Computed values

Q: What does r²SCAN give for K2NbF7 (P21/c)?
A: The mean phonon frequency (K) is 129 cm-1, the mean phonon frequency (Nb) is 284 cm-1 and the mean phonon frequency (F) is 303 cm-1.

Task: estimate the r²SCAN+rVV10 result for rhombohedral AgSn₃Se₆ (No. 146).
Answer: states at Fermi level with spin-orbit coupling 0.54 per eV per atom

Q: What does r²SCAN+rVV10 with HSE06 band edges give for an oxygen monovacancy (VO) in anti-Ruddlesden-Popper Ca₄Sb₂O (No. 139) (in the growth regime where the defect forms most readily) (remark: further charges may be stable)?
A: The formation energy with Fermi level at valence band top (charge +2) is -0.68 eV, the formation energy with Fermi level at valence band top (charge +1) is -0.88 eV and the formation energy with Fermi level at valence band top (charge 0) is 0.12 eV.

Q: What does r²SCAN+rVV10 give for orthorhombic CaSn₂Te₃ (No. 71)?
A: The energy above hull is 28 meV/atom, the cohesive energy is 3.58 eV/atom, the density is 5.69 g/cm³ and the formation energy with spin-orbit coupling is -0.790 eV/atom.

Task: estimate the r²SCAN result for tetragonal ZnBeSi₂N₄ (No. 82).
Answer: static permittivity 8.9

Task: estimate the AM05 result for Cu5Si (R32).
Answer: computed band gap 0.00 eV

Q: What does r²SCAN+U, scaled to measurement give for rhombohedral MgAl₂Se₂S₂ (No. 166)?
A: The energy of Mn²⁺'s emission from r2SCAN+U is 1.54 eV.

Q: What does r²SCAN+U give for monoclinic BaMnP₂O₇ (No. 14) (300 K)?
A: The lattice thermal conductivity (a) is 1.5 W/(m K), the lattice thermal conductivity (b) is 1.6 W/(m K) and the lattice thermal conductivity (c) is 1.0 W/(m K).

Q: What does DD-RSH-CAM give for a silicon substitutional on aluminum (SiAl) in monoclinic GaAl₂N₃ (No. 8) (site at 0.67 0 0.33, multiplicity 2, Wyckoff letter a)?
A: The transition level above valence band (+1/0) is 5.37 eV and the transition level below conduction band (+1/0) is 0.05 eV.

Q: What does r²SCAN+U+rVV10 give for monoclinic Na₃VBr₆ (No. 5)?
A: The energy above hull is 33 meV/atom and the density is 3.57 g/cm³.

Q: What does r²SCAN+U give for monoclinic Sr₄ScMoO₈ (No. 10) (remark: has imaginary modes)?
A: The most imaginary phonon frequency is -432 cm-1 and the highest phonon frequency is 853 cm-1.

Q: What does MEAM (force field) give for B19 VPt (uniaxial strain ε = +3% along [001])?
A: The lowest optical phonon at the zone centre (negative if imaginary) is 81.91 cm⁻¹.

Q: What does r²SCAN give for tetragonal YZn₂In₂ (No. 139)?
A: The wavelength (dip in reflectance) is 700 nm and the reflectance (dip in reflectance) is 56 %.

Q: What does HSE give for trigonal CuPtCrO₆ (No. 163)?
A: The computed gap of one spin is 4.05 eV.

Task: estimate the r²SCAN result for trigonal ScRh₃Sn₂ (No. 164).
Answer: plasma frequency 4.45 eV, rms Fermi velocity 4.50 ×10⁵ m/s, resistivity times mean free path 11.9 ×10⁻¹⁶ Ω m², lowest plasma frequency 3.69 eV, highest plasma frequency 4.78 eV and resistivity times mean free path along best axis 10.4 ×10⁻¹⁶ Ω m²

Task: estimate the HSE06+D3(BJ) result for tetragonal tellurium dioxide (No. 135).
Answer: lowest optical phonon at the zone centre (negative if imaginary) -69.22 cm⁻¹